| Compound | Space group | Theory | Mean net atomic charge of Ta from Bader analysis [e] | Mean net atomic charge of Ru from Bader analysis [e] | Mean net atomic charge of Ge from Bader analysis [e] |
|---|---|---|---|---|---|
| Ta₂Ru₅Ge | Pbam | r2SCAN | 1.45 | -0.60 | 0.09 |